Simulation summary

* Rb2AgAuH6 (I4/mmm, no. 139): r2SCAN meta-GGA Hill shear modulus 11.32 GPa, polycrystalline Young's modulus (Hill) 27.60 GPa, elastic modulus C11 30.50 GPa, elastic modulus C12 5.59 GPa, elastic modulus C13 11.14 GPa
* LaPd4Ag (F-43m, no. 216): r2SCAN meta-GGA reflection dip wavelength λ_dip 600 nm, minimum reflectance of the dip 48 %
* Y2MgTe4 (R-3m): HSE06 hybrid DFT calculated band gap Eg 1.8 eV
* amorphous SiN1.333, Cu atom occupying a Si site (Cu_Si), site average: HSE06 hybrid DFT (remark: this method failed its lab check in oxides; a learned potential made the glass; only 2 of 6 sites gave a value) U_eff = E(q+1) + E(q−1) − 2E(q) at q = -2 1.86 eV
* SrBiS2F (P4/nmm, no. 129), Li atom occupying a Sr lattice site (Li_Sr): r²SCAN+rVV10 with HSE06 band edges (remark: further charges may be stable; By its imaginary polar vibration the perfect crystal would distort at 0 K, and these numbers are for the undistorted form) no. of unpaired electrons for defect charge 0 1, no. of unpaired electrons for defect charge -1 0.00
* Si2CN4 (100)/Th3P4 (110): r²SCAN+rVV10 with HSE06 band edges valence band offset (Si2CN4 relative to Th3P4) -1.67 eV, conduction band offset (Si2CN4 relative to Th3P4) 3.55 eV
* CaPdSn4 (Cmmm, no. 65): r2SCAN meta-GGA main component Vzz of the EFG tensor at Ca -0.36 ×10²¹ V/m², electric field gradient asymmetry η at the calcium nucleus 0.63, Ca quadrupolar coupling constant CQ (absolute value) 0.356 MHz, frequency of the uppermost Ca NQR line 0.073 MHz, main component Vzz of the EFG tensor at Pd 2.58 ×10²¹ V/m², electric field gradient asymmetry η at the palladium nucleus 0.01
* Pb2HgO2Cl2 (C2/m, no. 12), holes: HSE06 + SOC Seebeck coefficient α for a doping density of 1e+18/cm³ at 900 K 663 μV K⁻¹, Seebeck coefficient α for a doping density of 1e+19/cm³ at 900 K 465 μV K⁻¹, Seebeck coefficient α for a doping density of 1e+20/cm³ at 900 K 275 μV K⁻¹, Seebeck coefficient α for a doping density of 1e+21/cm³ at 900 K 120 μV K⁻¹
* ordered CuInTe1.5S0.5 (C2, no. 5): GGA-PBEsol enthalpy of formation -0.3 eV atom⁻¹
* Al3Au4Zn (P4/mmm, no. 123): DFT-LDA calculated band gap Eg 0.0 eV
* TiMo7 (P2/m, no. 10), neutral Mo vacancy (V_Mo) (site 1 of 4), simulation box of 32 atoms: DFT-LDA electronic DOS in a window of about ±0.4 eV centered on the Fermi energy 0.719 states/eV per atom
* C19H13BrO3S (P-1, no. 2), Cl atom occupying an O lattice site (Cl_O), Wyckoff position 2i (0.25, 0.84, 0.4): r²SCAN+rVV10 with HSE06 band edges no. of unpaired electrons for defect charge +1 0.00, no. of unpaired electrons for defect charge 0 1, no. of unpaired electrons for defect charge -1 0.00